Within r²SCAN, cubic Mn₂FeRu (F-43m) is found to have a mean Mn Bader volume of 11.8 Å³, a mean Fe Bader volume of 12.1 Å³ and a mean Ru Bader volume of 18.8 Å³.
orthorhombic Zr₆Fe₅Co (Immm) was studied in r²SCAN, where its mean Zr Bader volume equals 14.4 Å³, its mean Fe Bader volume equals 18.0 Å³ and its mean Co Bader volume equals 18.0 Å³.
monoclinic MnCr₂Te₆ (C2/m) was studied in r2SCAN+rVV10, where its mean Mn Bader volume equals 12.2 Å³, its mean Cr Bader volume equals 11.9 Å³ and its mean Te Bader volume equals 33.3 Å³.
Within r²SCAN, hexagonal MgFe₃Ru₃P₄ (P-6m2) is found to have a mean Mg Bader volume of 5.4 Å³, a mean Fe Bader volume of 9.9 Å³, a mean Ru Bader volume of 16.1 Å³ and a mean P Bader volume of 15.0 Å³.
Within r2SCAN+U, orthorhombic CuTa2O6 (Pmmm) is found to have a mean Cu Bader volume of 9.4 Å³, a mean Ta Bader volume of 9.0 Å³ and a mean O Bader volume of 13.1 Å³.
monoclinic La₂V₂N₅ (C2/m) was studied in r²SCAN, where its mean La Bader volume equals 18.7 Å³, its mean V Bader volume equals 7.8 Å³ and its mean N Bader volume equals 13.6 Å³.
rhombohedral WPd₂Cu (R3m) was studied in r²SCAN, where its mean W Bader volume equals 14.4 Å³, its mean Pd Bader volume equals 15.4 Å³ and its mean Cu Bader volume equals 12.4 Å³.
Within r²SCAN, monoclinic Pd₈Ga₂Si (C2/m) is found to have a mean Pd Bader volume of 16.5 Å³, a mean Ga Bader volume of 11.3 Å³ and a mean Si Bader volume of 9.8 Å³.
tetragonal CaCu₂Ge₂ (I4/mmm) was studied in r²SCAN, where its mean Ca Bader volume equals 13.6 Å³, its mean Cu Bader volume equals 15.1 Å³ and its mean Ge Bader volume equals 21.2 Å³.
tetragonal Sr₂PtAu₃Sn₄ (P-4m2) was studied in r²SCAN, where its mean Sr Bader volume equals 20.2 Å³, its mean Pt Bader volume equals 27.1 Å³, its mean Au Bader volume equals 28.4 Å³ and its mean Sn Bader volume equals 23.7 Å³.
rhombohedral Sr₂Rh₅B₂ (R-3m) was studied in r²SCAN, where its mean Sr Bader volume equals 16.6 Å³, its mean Rh Bader volume equals 18.6 Å³ and its mean B Bader volume equals 7.4 Å³.
Within r²SCAN, monoclinic Ra₂AlCmO₅ (P2₁/m) is found to have a mean Ra Bader volume of 27.4 Å³, a mean Al Bader volume of 3.6 Å³, a Bader basin volume averaged over Cm sites of 16.9 Å³ and a mean O Bader volume of 16.2 Å³.